| crystal | symmetry | system | theory | remark | result |
|---|---|---|---|---|---|
| monoclinic hafnium oxide | - | Al–Al defect pair (Al_Hf–Al_Hf) | DFT (r2SCAN) | - | metastable acceptor ionization energy (1-/0) 1.33 eV; metastable ε(2-/1-) − E_v 0.55 eV |
| alpha-alumina | - | Ge–Hf defect pair (Ge_Al–Hf_Al) | DFT (r2SCAN) | - | metastable ε(1+/2+) − E_v 4.35 eV; metastable ε(0/1+) − E_v 3.44 eV |
| HZO | No. 7 | Sr–H defect pair (Sr_Hf–Hᵢ), ordered mixed crystal | DFT (r2SCAN) | the host may rearrange around Sr_Hf–H_i(+1) | metastable ε(0/1+) − E_v 0.29 eV |